First-principles data

We ran r²SCAN on Hf2 N3 Ti1 (space group I4/mmm) (remark: the crystal is unstable) and found that its −ΔE for reaction with Mg(s) is 0.73 eV per Mg atom.
We ran r²SCAN on O1 Ta1 Ti3 (space group Pm$\bar{3}$m) and found that its −ΔE for reaction with Mg(s) is 0.00 eV per Mg atom and its first-step mass gain due to Mg uptake is 0.0 %.